DFT results

Crystal, Symmetry, Functional, Result
monoclinic intermetallic MgAg4, C2/m, DFT-r2SCAN, field gradient Vzz (Mg) -0.15 ×10²¹ V/m²; field gradient's asymmetry (Mg) 0.36; quadrupole coupling size (Mg) 0.699 MHz; highest NQR line (Mg) 0.205 MHz
NbV3Sn2C2, P3m1, DFT-r2SCAN, field gradient Vzz (Nb) 2.96 ×10²¹ V/m²; field gradient's asymmetry (Nb) 0.00; quadrupole coupling size (Nb) 22.9 MHz; highest NQR line (Nb) 3.82 MHz
Sr3Ca2Rh2, C2/m, DFT-r2SCAN, field gradient Vzz (Ca) 1.53 ×10²¹ V/m²; field gradient's asymmetry (Ca) 0.19; quadrupole coupling size (Ca) 1.51 MHz; highest NQR line (Ca) 0.323 MHz; field gradient Vzz (Rh) -0.97 ×10²¹ V/m²; field gradient's asymmetry (Rh) 0.04
tetragonal scandium rhodium silicide (ScRh2Si), I4/mmm, DFT-r2SCAN, field gradient Vzz (Si) -0.22 ×10²¹ V/m²; field gradient's asymmetry (Si) 0.00
tetragonal copper indium aluminum selenide (Cu2InAlSe4), I-42m, DFT-r2SCAN, field gradient Vzz (Se) -13.7 ×10²¹ V/m²; field gradient's asymmetry (Se) 0.89
tetragonal potassium sodium palladium hydride (KNaPdH4), I-4m2, DFT-r2SCAN, field gradient Vzz (K) -1.36 ×10²¹ V/m²; field gradient's asymmetry (K) 0.00; quadrupole coupling size (K) 1.98 MHz; highest NQR line (K) 0.990 MHz; field gradient Vzz (Na) -0.26 ×10²¹ V/m²; field gradient's asymmetry (Na) 0.00
rhombohedral magnesium cobalt manganese oxide (MgCoMn3O8), R-3m, r2SCAN+U, field gradient Vzz (Mg) 0.66 ×10²¹ V/m²; field gradient's asymmetry (Mg) 0.03; quadrupole coupling size (Mg) 3.16 MHz; highest NQR line (Mg) 0.947 MHz; field gradient Vzz (Co) 9.83 ×10²¹ V/m²; field gradient's asymmetry (Co) 0.82
rhombohedral barium ytterbium bismuth oxide (Ba2YbBiO6), R-3, DFT-r2SCAN, field gradient Vzz (Ba) 2.62 ×10²¹ V/m²; field gradient's asymmetry (Ba) 0.00; quadrupole coupling size (Ba) 15.0 MHz; highest NQR line (Ba) 7.48 MHz; field gradient Vzz (Bi) 0.47 ×10²¹ V/m²; field gradient's asymmetry (Bi) 0.11
Cs3Ca2Cl6, I4/mmm, r2SCAN+rVV10, field gradient Vzz (Ca) 0.29 ×10²¹ V/m²; field gradient's asymmetry (Ca) 0.00; quadrupole coupling size (Ca) 0.283 MHz; highest NQR line (Ca) 0.061 MHz
tetragonal Sc2FeGeC, P4/mmm, DFT-r2SCAN, field gradient Vzz (Sc) -8.89 ×10²¹ V/m²; field gradient's asymmetry (Sc) 0.15; quadrupole coupling size (Sc) 47.3 MHz; highest NQR line (Sc) 10.1 MHz; field gradient Vzz (Fe) -9.42 ×10²¹ V/m²; field gradient's asymmetry (Fe) 0.16
monoclinic intermetallic Y2Sc3Ir2, C2/m, DFT-r2SCAN, field gradient Vzz (Y) 6.87 ×10²¹ V/m²
tetragonal intermetallic TiV2Ni, P4mm, DFT-r2SCAN, field gradient Vzz (Ti) 1.08 ×10²¹ V/m²; field gradient's asymmetry (Ti) 0.00; quadrupole coupling size (Ti) 6.43 MHz; highest NQR line (Ti) 1.38 MHz; field gradient Vzz (Ni) -2.11 ×10²¹ V/m²; field gradient's asymmetry (Ni) 0.00
monoclinic intermetallic Ni2Rh2IrPt2, C2/m, DFT-r2SCAN, field gradient Vzz (Ni) -2.47 ×10²¹ V/m²; field gradient's asymmetry (Ni) 0.37; quadrupole coupling size (Ni) 9.67 MHz; highest NQR line (Ni) 4.94 MHz; field gradient Vzz (Rh) 0.38 ×10²¹ V/m²
La5RuGa2, Pbam, DFT-r2SCAN, field gradient Vzz (Ru) 12.2 ×10²¹ V/m²; field gradient's asymmetry (Ru) 0.93; quadrupole coupling size (Ru) 136 MHz; highest NQR line (Ru) 36.4 MHz; field gradient Vzz (Ga) 2.21 ×10²¹ V/m²; field gradient's asymmetry (Ga) 1
orthorhombic TiGeSe4, Cmc2_1, r2SCAN+rVV10, field gradient Vzz (Ti) -3.03 ×10²¹ V/m²; field gradient's asymmetry (Ti) 0.03; quadrupole coupling size (Ti) 18.1 MHz; highest NQR line (Ti) 3.87 MHz; field gradient Vzz (Ge) -12.6 ×10²¹ V/m²; field gradient's asymmetry (Ge) 0.19
Ba(BrO3)2, Fdd2, DFT-r2SCAN, field gradient Vzz (Ba) 5.85 ×10²¹ V/m²; field gradient's asymmetry (Ba) 0.03; quadrupole coupling size (Ba) 33.4 MHz; highest NQR line (Ba) 16.7 MHz; field gradient Vzz (Br) -45.3 ×10²¹ V/m²; field gradient's asymmetry (Br) 0.04
orthorhombic copper aluminum hafnium sulfide (CuAlHfS4), Imma, DFT-r2SCAN, field gradient Vzz (Cu) -2.10 ×10²¹ V/m²; field gradient's asymmetry (Cu) 0.80; quadrupole coupling size (Cu) 11.1 MHz; highest NQR line (Cu) 6.14 MHz; field gradient Vzz (Al) 1.32 ×10²¹ V/m²; field gradient's asymmetry (Al) 0.30
BaRh6Bi4, P-6m2, DFT-r2SCAN, field gradient Vzz (Ba) -1.48 ×10²¹ V/m²; field gradient's asymmetry (Ba) 0.00; quadrupole coupling size (Ba) 8.43 MHz; highest NQR line (Ba) 4.22 MHz
orthorhombic intermetallic Hf2RuPt, Cmcm, DFT-r2SCAN, field gradient Vzz (Ru) -5.91 ×10²¹ V/m²; field gradient's asymmetry (Ru) 0.03; quadrupole coupling size (Ru) 65.8 MHz; highest NQR line (Ru) 19.7 MHz
orthorhombic cesium actinium manganese selenide (CsAcMnSe3), Cmcm, r2SCAN+rVV10, field gradient Vzz (Cs) -1.64 ×10²¹ V/m²; field gradient's asymmetry (Cs) 0.84; quadrupole coupling size (Cs) 0.136 MHz; highest NQR line (Cs) 0.027 MHz; field gradient Vzz (Mn) -4.20 ×10²¹ V/m²; field gradient's asymmetry (Mn) 0.27
orthorhombic zirconium gallium phosphide (Zr2GaP), Cmcm, DFT-r2SCAN, field gradient Vzz (Ga) -4.79 ×10²¹ V/m²; field gradient's asymmetry (Ga) 0.59; quadrupole coupling size (Ga) 19.8 MHz; highest NQR line (Ga) 10.5 MHz; field gradient Vzz (P) -3.57 ×10²¹ V/m²; field gradient's asymmetry (P) 0.05
tetragonal intermetallic Y2Pt4Zn3Al, P-4m2, DFT-r2SCAN, field gradient Vzz (Y) 3.39 ×10²¹ V/m²; field gradient's asymmetry (Y) 0.20; field gradient Vzz (Al) -0.91 ×10²¹ V/m²; field gradient's asymmetry (Al) 0.00; quadrupole coupling size (Al) 3.21 MHz; highest NQR line (Al) 0.963 MHz
monoclinic potassium scandium molybdenum oxide (K3Sc2MoO6), C2/m, r2SCAN+U, field gradient Vzz (Sc) 2.98 ×10²¹ V/m²; field gradient's asymmetry (Sc) 0.01; quadrupole coupling size (Sc) 15.9 MHz; highest NQR line (Sc) 3.40 MHz; field gradient Vzz (Mo) 2.77 ×10²¹ V/m²; field gradient's asymmetry (Mo) 0.04
monoclinic InTaOI4, C2, r2SCAN+rVV10, field gradient Vzz (In) -1.09 ×10²¹ V/m²; field gradient's asymmetry (In) 0.41; quadrupole coupling size (In) 20.4 MHz; highest NQR line (In) 3.35 MHz; field gradient Vzz (Ta) -65.0 ×10²¹ V/m²; field gradient's asymmetry (Ta) 0.04
monoclinic rubidium gold iodide (RbAuI3), C2/m, r2SCAN+rVV10, field gradient Vzz (Rb) -0.90 ×10²¹ V/m²; field gradient's asymmetry (Rb) 0.28; quadrupole coupling size (Rb) 2.92 MHz; highest NQR line (Rb) 1.48 MHz
monoclinic intermetallic La2Rh2Sn, C2/c, DFT-r2SCAN, field gradient Vzz (Sn) 2.91 ×10²¹ V/m²; field gradient's asymmetry (Sn) 0.28
monoclinic AuAs2Te, P2/m, DFT-r2SCAN, field gradient Vzz (As) 3.87 ×10²¹ V/m²; field gradient's asymmetry (As) 0.16; quadrupole coupling size (As) 29.1 MHz; highest NQR line (As) 14.6 MHz; field gradient Vzz (Te) -7.51 ×10²¹ V/m²; field gradient's asymmetry (Te) 0.39
monoclinic barium rhodium antimonide (BaRhSb), P2_1/c, r2SCAN+rVV10, field gradient Vzz (Sb) 15.5 ×10²¹ V/m²; field gradient's asymmetry (Sb) 0.94; quadrupole coupling size (Sb) 203 MHz; highest NQR line (Sb) 54.2 MHz
monoclinic intermetallic Ca4RhPt, C2/c, DFT-r2SCAN, field gradient Vzz (Rh) -9.82 ×10²¹ V/m²; field gradient's asymmetry (Rh) 0.44
pyrochlore Hg2Ru2O7, -, DFT-r2SCAN, field gradient Vzz (Ru) -1.06 ×10²¹ V/m²; quadrupole coupling size (Ru) 11.8 MHz; highest NQR line (Ru) 3.46 MHz
trigonal rhodium tin sulfide (Rh2SnS3), P-3m1, DFT-r2SCAN, field gradient Vzz (Sn) -9.62 ×10²¹ V/m²; field gradient's asymmetry (Sn) 0.00; field gradient Vzz (S) 4.82 ×10²¹ V/m²; field gradient's asymmetry (S) 0.97; quadrupole coupling size (S) 8.09 MHz; highest NQR line (S) 4.63 MHz
orthorhombic strontium silver oxide (SrAg2O3), Pmmn, DFT-r2SCAN, field gradient Vzz (Ag) -9.52 ×10²¹ V/m²; field gradient's asymmetry (Ag) 0.62; field gradient Vzz (Sr) 3.89 ×10²¹ V/m²; field gradient's asymmetry (Sr) 0.76; quadrupole coupling size (Sr) 28.7 MHz; highest NQR line (Sr) 4.55 MHz